Compound & Symmetry & Theory & g(EF) [per eV per atom] \\
\hline
Ca2AuGeSi2 & Fmmm & DFT-r2SCAN & 0.12 \\
Ti4MnRh & P4/mmm & DFT-r2SCAN & 0.96 \\
Sc5CS5 & C2/m & DFT-r2SCAN & 0.21 \\
VNi3Pd2 & Cmmm & DFT-r2SCAN & 0.87 \\
YbGa2Se4 & Cccm & r2SCAN+rVV10 & 0.20 \\
CaIr2GaAs & P4/nmm & DFT-r2SCAN & 0.36 \\
U4Al7Si5 & I4/mmm & DFT-r2SCAN & 0.61 \\
LaNiCu & Pmma & DFT-r2SCAN & 0.68 \\